Computed values

| compound | space group | system | method | median mean free path of heat-carrying phonons [nm] | κ-weighted median phonon speed [km s⁻¹] | median τ of heat-carrying phonons [ps] |
|---|---|---|---|---|---|---|
| ScGaAl2O6 | C2/c | at a temperature of 300 K | r2SCAN meta-GGA | 67 | 4.4 | 13 |
| WC-type NbN | P-6m2 | at 300 K | r2SCAN meta-GGA | 350 | 5.0 | 65 |
| Ba2OTe | Cmcm | at a temperature of 300 K | r²SCAN+rVV10 | 8.6 | 1.7 | 5.8 |
| KZn4Sb3O12 | R3 | at a temperature of 600 K | r2SCAN meta-GGA | 35 | 2.9 | 9.3 |
| mullite-type BiMn2O5 | - | at a temperature of 300 K | r²SCAN+U | 43 | 2.6 | 18 |
| Li2ZrN2 | P-3m1 | at 600 K | r2SCAN meta-GGA | 10 | 4.6 | 2.0 |
| ordered Ba0.25Sr0.75Te | Pm-3m | at a temperature of 300 K | r²SCAN+rVV10 | 32 | 1.7 | 15 |
| ZnSnSbP | Cc | at a temperature of 600 K | r²SCAN+rVV10 | 87 | 2.2 | 37 |
| CuSeO4 | C2/c | at 300 K | r2SCAN meta-GGA | 32 | 2.6 | 11 |
| CaLaAgTe2Se | Cmcm | at a temperature of 300 K | r²SCAN+rVV10 | 9.0 | 1.6 | 5.3 |
| PdSe2 | P21/c | at a temperature of 600 K | r²SCAN+rVV10 | 24 | 2.3 | 9.9 |
| rhombohedral Bi | R-3m | at 300 K | r²SCAN+rVV10 | 23 | 1.2 | 19 |
| Ga2Se3 | I41md | at 600 K | r²SCAN+rVV10 | 40 | 1.8 | 19 |
| CrB-type VB | - | at a temperature of 600 K | r2SCAN meta-GGA | 120 | 5.7 | 18 |
| Ca5MgS6 | C2/m | at a temperature of 300 K | r2SCAN meta-GGA | 39 | 3.4 | 10 |
| Cs2PbCl6 | Fm-3m | at a temperature of 300 K | r²SCAN+rVV10 | 9.1 | 1.3 | 6.0 |
| Ba2YCr3O7 | Pmmm | at a temperature of 300 K | r²SCAN+U | 16 | 3.1 | 7.4 |
| La2ReO5 | I4/m | at a temperature of 600 K | r2SCAN meta-GGA | 30 | 2.7 | 10 |
| NdMnO3 | Pnma | at a temperature of 300 K | r²SCAN+U | 43 | 3.0 | 13 |
| double perovskite Ba2ScTaO6 | Fm-3m | at a temperature of 300 K | r2SCAN meta-GGA | 24 | 3.2 | 9.7 |
| Sr3TaAs3O | Pnma | at a temperature of 300 K | r²SCAN+rVV10 | 34 | 1.9 | 15 |
| PtSnO4 | I41md | at 600 K | r2SCAN meta-GGA | 25 | 3.3 | 6.3 |
| Nd3Si2O8Cl | Pnma | at 600 K | r2SCAN meta-GGA | 16 | 2.8 | 4.7 |
| Cs2NaScP2 | Ibam | at a temperature of 300 K | r²SCAN+rVV10 | 16 | 1.8 | 11 |
| alpha-YSF | P4/nmm | at 300 K | r2SCAN meta-GGA | 12 | 3.3 | 3.6 |
| MgTiRhGa | F-43m | at a temperature of 600 K | r2SCAN meta-GGA | 11 | 2.9 | 3.3 |
| BaCr(AsO4)2 | C2/m | at a temperature of 600 K | r²SCAN+U | 1.4 | 2.5 | 0.56 |
| ZnS | P3m1 | at a temperature of 300 K | r2SCAN meta-GGA | 300 | 2.5 | 98 |
| Ba2HgS3 | Pnma | at a temperature of 300 K | r²SCAN+rVV10 | 32 | 1.8 | 15 |
| kesterite Ag2ZnSnTe4 | - | at a temperature of 300 K | r²SCAN+rVV10 | 69 | 1.5 | 51 |
| KAu(IO3)4 | C2 | at a temperature of 300 K | r2SCAN meta-GGA | 9.5 | 1.6 | 5.4 |
| Cr4SnSe8 | F-43m | at 600 K | r2SCAN meta-GGA | 45 | 2.0 | 17 |